Within r²SCAN+rVV10 with HSE06 band edges, the 2D heterostructure BN/In2Se3-oct is found to have a conduction band step from the bottom layer to the top layer of 4.32 eV.

BO4W (Cmm2) was studied in r²SCAN+U, where its volume per atom equals 13 Å³/atom.

Ga2In2Mg3 (P-1) was studied in r2SCAN meta-GGA, where its elastic constant C44 equals 14.9 GPa, its elastic constant C55 equals 14.9 GPa, its elastic constant C66 equals 16.8 GPa, its elastic constant C14 equals 3.7 GPa, its elastic constant C15 equals -7.7 GPa and its elastic constant C16 equals -0.6 GPa.

Al8Ti (I4/mmm) was studied in r2SCAN meta-GGA, where its lattice parameter a equals 8.578 Å, its cell parameter along the c axis equals 3.894 Å, its ρ equals 3.056 g/cm³, its average nearest-neighbor distance ⟨dNN⟩ equals 2.790 Å and its shortest interatomic contact equals 2.785 Å.